First-principles data

tetragonal Co2Ni9As in P4/mmm, under biaxial strain of -2.4% in the (001) plane | PBEsol+DMFT | electronic specific heat coefficient 221.4 mJ/(mol K²)